Simulation summary

MACE-MPA-0 (machine-learned potential) run on monoclinic Mn2Co4AlSi [C2/m] finished: unit-cell volume (16 atoms) = 181.7 Å³, volume per atom = 11.35 Å³
WC run on AlB2-type ScB2 [P6/mmm] finished: cell volume V = 29.62 Å³, number of atoms in the cell = 3
r2SCAN+D3(BJ) run on trigonal TiPtS4 [P-3m1] finished: volume of the unit cell = 114.9 Å³, number of formula units Z = 1, volume per atom = 19.15 Å³
PBEsol run on orthorhombic TaAlB [Cmcm] finished: volume of the conventional unit cell (Z = 4) = 148.3 Å³